DFT results

[DFT-HSE06] hexagonal La2O3 (space group P-3m1), N on O's site next to a vacancy of O (remark: a level of N_O–v_O may be missing): binding energy (positive if they attract) (N_O(0) + v_O(+2) → N_O–v_O(+2)) = -0.03 eV, binding energy (positive if they attract) (N_O(-1) + v_O(+2) → N_O–v_O(+1)) = 0.30 eV, binding energy (positive if they attract) (N_O(-1) + v_O(+1) → N_O–v_O(0)) = 0.18 eV, binding energy (positive if they attract) (N_O(-1) + v_O(0) → N_O–v_O(-1)) = 0.00 eV, binding energy (positive if they attract) (N_O(-1) + v_O(-2) → N_O–v_O(-3)) = -0.22 eV
[DFT-HSE06] alpha-aluminum(III) oxide (space group R3̄c), Ca(Al)-La(Al): binding energy (positive if they attract) (Fermi level at the valence band's top) = -0.18 eV, binding energy (positive if they attract) (Fermi level at mid-gap) = 0.19 eV, binding energy (positive if they attract) (Fermi level at the conduction band's bottom) = 0.19 eV, binding energy (positive if they attract) (between neutral defects) = 0.73 eV
[DFT-HSE06] InGaZnO4 (space group P2/m), Hf on In's site next to a vacancy of In, an ordered alloy (remark: Hf_In–v_In can rearrange into a lower defect): binding energy (positive if they attract) (Hf_In(+1) + v_In(-2) → Hf_In–v_In(-1)) = 1.17 eV, binding energy (positive if they attract) (Hf_In(+1) + v_In(-3) → Hf_In–v_In(-2)) = 1.38 eV
[DFT-HSE06] diamond cubic Si (space group Fd-3m), Sb on Si's site next to a vacancy of Si: binding energy (positive if they attract) (Fermi level at the valence band's top) = 0.67 eV, binding energy (positive if they attract) (Fermi level at mid-gap) = 1.29 eV, binding energy (positive if they attract) (between neutral defects) = 1.86 eV
[DFT-HSE06] monoclinic hafnium(IV) oxide (space group P2₁/c), Y(Hf)-Y(Hf): binding energy (positive if they attract) (Fermi level at mid-gap) = -0.19 eV, binding energy (positive if they attract) (Fermi level at the conduction band's bottom) = -0.19 eV, binding energy (positive if they attract) (between neutral defects) = 0.34 eV
[DFT-r2SCAN] magnesium monoxide (space group Fm3̄m), N(O)-N(O) (remark: N_O–N_O(+4) may not be converged): binding energy (positive if they attract) (N_O(+1) + N_O(+3) → N_O–N_O(+4)) = 3.89 eV
[DFT-r2SCAN] zinc-blende SiGe (space group F-43m), vacancy of Ge next to interstitial O, an ordered alloy (remark: the host may rearrange around v_Ge–O_i(-1); v_Ge–O_i can rearrange into a lower defect; v_Ge(-1) can rearrange into a lower defect): binding energy (positive if they attract) (v_Ge(-1) + O_i(0) → v_Ge–O_i(-1)) = 2.44 eV
[DFT-HSE06] hafnium zirconate (space group Pc), Ga(Hf)-Sc(Hf), an ordered alloy (remark: the host may rearrange around Ga_Hf–Sc_Hf(+1); a lower state of Ga_Hf–Sc_Hf(+1) may be missing; the host may rearrange around Ga_Hf(+1); the host may rearrange around Sc_Hf(+1)): binding energy (positive if they attract) (Fermi level at the host's own trapped hole's level) = 0.91 eV
[DFT-r2SCAN] beta-Si3N4 (space group P63/m), O on N's site next to Si on N's site (remark: the host may rearrange around O_N(-1)): binding energy (positive if they attract) (O_N(-1) + Si_N(-1) → O_N–Si_N(-2)) = 0.34 eV
[DFT-HSE06] wurtzite GaN (space group P63mc), B on Ga's site next to Li on Ga's site: binding energy (positive if they attract) (Fermi level at mid-gap) = 0.19 eV, binding energy (positive if they attract) (Fermi level at the conduction band's bottom) = 0.19 eV, binding energy (positive if they attract) (between neutral defects) = 0.53 eV
[DFT-r2SCAN] alpha-quartz germanium(IV) oxide, Al(Ge)-F(O): binding energy (positive if they attract) (Al_Ge(0) + F_O(+1) → Al_Ge–F_O(+1)) = 0.67 eV, binding energy (positive if they attract) (Al_Ge(-1) + F_O(+1) → Al_Ge–F_O(0)) = 1.47 eV
[DFT-r2SCAN] 4H-carborundum (space group P6₃mc), Ge on the Si site complexed with vanadium on the Si site: binding energy (positive if they attract) (Ge_Si(0) + V_Si(+1) → Ge_Si–V_Si(+1)) = 0.02 eV, binding energy (positive if they attract) (Ge_Si(0) + V_Si(0) → Ge_Si–V_Si(0)) = 0.01 eV, binding energy (positive if they attract) (Ge_Si(0) + V_Si(-1) → Ge_Si–V_Si(-1)) = -0.03 eV
[DFT-HSE06] zinc-blende GaP (space group F-43m), Mg on Ga's site next to a vacancy of P (remark: v_P(-3) can rearrange into a lower defect; v_P can rearrange into a lower defect; a lower state of v_P(-3) may be missing): binding energy (positive if they attract) (Fermi level at the conduction band's bottom) = -0.01 eV
[DFT-r2SCAN] baddeleyite (zirconium(IV) oxide), Hf(Zr)-Mg(Zr): binding energy (positive if they attract) (Hf_Zr(0) + Mg_Zr(0) → Hf_Zr–Mg_Zr(0)) = 0.00 eV, binding energy (positive if they attract) (Hf_Zr(0) + Mg_Zr(-2) → Hf_Zr–Mg_Zr(-2)) = 0.03 eV
[PBE0] cubic boron nitride, Be(B)-S(N): binding energy (positive if they attract) (Be_B(-1) + S_N(+1) → Be_B–S_N(0)) = 0.78 eV
[PBE0] zircon-type hafnium(IV) silicate, N(O)-N(O) (remark: the host may rearrange around N_O–N_O(+3)): binding energy (positive if they attract) (N_O(+1) + N_O(+2) → N_O–N_O(+3)) = 3.67 eV
[PBE0] alpha-quartz silicon(IV) oxide (space group P3₂21), F(O)-v(Si) (remark: the host may rearrange around v_Si(-2)): binding energy (positive if they attract) (F_O(+1) + v_Si(-2) → F_O–v_Si(-1)) = 5.26 eV
[PBE0] β-Ga2O3 (space group C2/m), Mg on Ga's site next to S on O's site (remark: S_O(+4) may not be converged; the host may rearrange around S_O(+4)): binding energy (positive if they attract) (Mg_Ga(-1) + S_O(+4) → Mg_Ga–S_O(+3)) = 1.99 eV
[DFT-r2SCAN] diamond (carbon), N(C)-Cᵢ: binding energy (positive if they attract) (N_C(+1) + C_i(0) → N_C–C_i(+1)) = 2.78 eV, binding energy (positive if they attract) (N_C(0) + C_i(0) → N_C–C_i(0)) = 5.35 eV, binding energy (positive if they attract) (N_C(0) + C_i(-1) → N_C–C_i(-1)) = 5.52 eV
[DFT-HSE06] wurtzite zinc monoxide (space group P6₃mc), Cu(Zn)-S(O) (remark: Cu_Zn–S_O can rearrange into a lower defect): binding energy (positive if they attract) (Fermi level at mid-gap) = 0.23 eV, binding energy (positive if they attract) (Fermi level at the conduction band's bottom) = 0.23 eV, binding energy (positive if they attract) (between neutral defects) = 0.23 eV